Computed values

Task: estimate the GAM result for Co7RuTa4 (P2/m, No. 10) (under biaxial strain of -1.2% in the (001) plane).
Answer: net magnetization 0.58 μB/atom

Task: estimate the r²SCAN result for Sn4VZn (P4/mcc, No. 124).
Answer: mean V Bader volume 12.8 Å^3, mean Zn Bader volume 17.2 Å^3 and mean Sn Bader volume 25.2 Å^3

Q: What does r²SCAN give for ordered Rb0.75K0.25O2 (I-42m, No. 121)?
A: The valence-band separation E_v1 − E_v2 within the VBM spin channel is 0.03 eV.

Task: estimate the HSEsol result for AgGaHg2Te4 (I-42m, No. 121) (under biaxial strain of -1.2% in the (001) plane).
Answer: atomic volume 31.5 Å³/atom

Q: What does r2SCAN+rVV10 give for Cl2Cs6F3H (C2/m, No. 12)?
A: The hydrogen electric field gradient (V_zz) is 0.023 ×10²¹ V/m², the H-site field-gradient asymmetry parameter is 0.64, the magnitude of e²qQ/h at the H site is 0.0016 MHz, the highest-frequency H NQR line is 0.0014 MHz, the chlorine electric field gradient (V_zz) is 0.58 ×10²¹ V/m² and the Cl-site field-gradient asymmetry parameter is 0.21.

Task: estimate the r²SCAN result for Cl on O's site next to Ge on Al's site in α-Al2O3 (R-3c) (remark: the host may rearrange around Cl_O(-1)).
Answer: pairing energy for Cl_O (q = -1) + Ge_Al (q = -1) ⇌ (Cl_O–Ge_Al) (q = -2) (> 0 is attractive) 2.36 eV

Q: What does r²SCAN give for HfPtSi2 (Cmcm)?
A: The absorption cross section per unit volume of a small sphere in water from 400 to 700 nm is 15 μm²/μm³ and the absorption cross section per unit volume of a small sphere in water from 700 to 1350 nm is 4.2 μm²/μm³.

Task: estimate the r²SCAN result for CaO8SnV2 (C2/m, No. 12).
Answer: nearest-neighbour V–O distance 1.63 angstrom, nearest-neighbour Sn–O distance 2.04 angstrom and nearest-neighbour Ca–O distance 2.36 angstrom

Task: estimate the r2SCAN+rVV10 shifted to the HSE06 gap result for CsHgGa2Br8 (R-3).
Answer: calculated onset–gap separation (E_onset − E_gap) 0.13 eV, α at 589 nm (direct transitions only) 0.00 per μm and photovoltaic efficiency limit of a 0.5 μm film from direct optical transitions 3.6 %

Q: What does r2SCAN+rVV10 give for Ag2BiCuTe4 (I-42m, No. 121)?
A: The B_0 is 48 GPa.

Task: estimate the LDA result for Al4As3BP2 (R3m, No. 160).
Answer: effective mass of electrons 0.14 m_0

Q: What does r²SCAN give for B4FeNb (Pbam, No. 55)?
A: The niobium electric field gradient (V_zz) is -2.05 ×10²¹ V/m², the Nb-site field-gradient asymmetry parameter is 0.82, the magnitude of e²qQ/h at the Nb site is 15.9 MHz, the highest-frequency Nb NQR line is 2.50 MHz, the iron electric field gradient (V_zz) is -0.77 ×10²¹ V/m² and the Fe-site field-gradient asymmetry parameter is 0.40.